compound	symmetry	theory	result
tetragonal VSbO5	P4_12_12, tetragonal	r2SCAN+U	unit-cell volume 434.8 Å³; number of atoms in the cell 28; volume per atom 15.53 Å³
tetragonal IrNdP	I4_1md, tetragonal	GGA-PBEsol	unit-cell volume (Z = 4) 228.4 Å³